Simulation summary

Calculations on orthorhombic Mg<sub>3</sub>WN<sub>4</sub> in Pmn2<sub>1</sub> (T = 600 K) with DFT-r2SCAN yield a lattice thermal conductivity within one 100 nm grain (a) of 9.3 W/(m K), a lattice thermal conductivity within one 100 nm grain (b) of 6.8 W/(m K) and a lattice thermal conductivity within one 100 nm grain (c) of 11 W/(m K).

With r2SCAN with the gap of HSE06, with independent particles, we obtain for monoclinic lanthanum oxyorthosilicate (La<sub>2</sub>SiO<sub>5</sub>) in P2<sub>1</sub>/c a film's extinction coefficient k at 365 nm of 0.00 and a film's refractive index n at 365 nm of 1.92.